First-principles data

At the r2SCAN meta-GGA level, orthorhombic Hf₄GeN₂ in Cmcm, orthorhombic shows a bulk elastic modulus of 198 GPa. According to r2SCAN meta-GGA, Gd3ZnO in Pm-3m has a bulk elastic modulus of 80 GPa. At the rVV10 level, monoclinic Ge₃S₅Se in Cm, monoclinic shows a bulk elastic modulus of 40 GPa. At the r2SCAN+rVV10 level, KAc3GeTe3 in R3m shows a bulk elastic modulus of 35 GPa. According to r2SCAN meta-GGA, trigonal InGaIrO₆ in P3̄1c, trigonal has a bulk elastic modulus of 176 GPa. According to r2SCAN meta-GGA, SrCa2Pd in Cmcm has a bulk elastic modulus of 24 GPa. At the HSE06 hybrid DFT level, Mg2Pt6B in Fm-3m shows a bulk elastic modulus of 203 GPa. At the r2SCAN meta-GGA level, orthorhombic NpSi in Cmcm, orthorhombic shows a bulk elastic modulus of 73 GPa.